Computed values

Formula; Symmetry; Case; lab value; Theory; CP(T = 300 K) [J/(mol K)]; S at 298.15 K [J/(mol K)]
B1 CsF; -; P = 3 GPa; CsF (Fm-3m) at ambient pressure: heat capacity = 52 J/(mol K) (298 K), standard entropy = 92.8 J/(mol K) (298 K); DFT-PBE; 49.68; 88.38
rock-salt RbBr; Fm-3m; at 1.5 GPa; RbBr (Fm-3m) at ambient pressure: heat capacity = 51.7 J/(mol K) (298 K), standard entropy = 109.9 J/(mol K) (298.15 K); DFT-PBEsol; 50.72; 101.76